First-principles data

With DFT-r2SCAN, we obtain for monoclinic Ba2ZnO3 (space group #15) (300 K) a lattice thermal conductivity along the a axis of 1.8 W/(m·K), a κL along b of 1.9 W/(m·K) and a κL,c of 2.2 W/(m·K).

With DFT-r2SCAN, we obtain for Ba2Mg(BO3)2 (space group R-3m) (at 600 K) a phononic part of the thermal conductivity of 1.7 W/(m·K), a kL (no isotope scattering) of 1.7 W/(m·K), a lattice contribution to the thermal conductivity with 100 nm grains of 1.6 W/(m·K), a thermal diffusivity due to phonons of 0.58 mm²/s, a constant-volume volumetric heat capacity ρc_v of 2.90 MJ/(m³ K) and a Cv-weighted anharmonic phonon linewidth as % of frequency of 6.1.